Simulation summary

Calculations on TiAuAl (space group P6̄m2) with r²SCAN+rVV10 yield a formation energy per atom of -0.50 eV/atom.
Calculations on CrGa₃ (space group P4₂/mnm) with DFT (r2SCAN) yield a formation energy per atom of -0.03 eV/atom.
With DFT (r2SCAN), we obtain for Cd₃UO₆ (space group R3̄) a formation energy per atom of -2.08 eV/atom.
Calculations on LaPtZn (space group P6̄m2) with DFT (r2SCAN) yield a formation energy per atom of -0.94 eV/atom.
With DFT-LDA, we obtain for Nb₂WReTe₈ (space group Pmm2) (remark: doubtful: it includes the strain energy of another functional's geometry) a formation energy per atom of -0.20 eV/atom.
Calculations on Ca₃YSe₄ (space group Cmmm) with r²SCAN+rVV10 yield a formation energy per atom of -2.25 eV/atom.
Calculations on PbZnSe₂ (space group I4̄2d) with WC yield a formation energy per atom of -0.44 eV/atom.
Calculations on Ca2Mg3Au2Ga (space group Cm) with DFT (r2SCAN) yield a formation energy per atom of -0.56 eV/atom.
Calculations on Ru₄O₉ (space group C2/c) with DFT (r2SCAN) yield a formation energy per atom of -1.10 eV/atom.
Calculations on Ca₃PtIn₅ (space group P6̄2m) with DFT (r2SCAN) yield a formation energy per atom of -0.67 eV/atom.
With DFT (r2SCAN), we obtain for Na₄U₃OsN₈ (space group R3̄m) a formation energy per atom of -0.89 eV/atom.
Calculations on Rb3B6O10Cl (space group R3m) with DFT (r2SCAN) yield a formation energy per atom of -2.54 eV/atom.
With AM05, we obtain for InSbS (space group P2₁/m) (remark: doubtful: it includes the strain energy of another functional's geometry) a formation energy per atom of -0.30 eV/atom.
With DFT (r2SCAN), we obtain for YNi₂Cu₁₀ (space group Fmmm) a formation energy per atom of -0.09 eV/atom.
Calculations on CaCoP (space group P2₁3) with DFT (r2SCAN) yield a formation energy per atom of -0.80 eV/atom.
With r²SCAN+rVV10, we obtain for Rb₃La₂SmTe₆ (space group C2/m) a formation energy per atom of -1.72 eV/atom.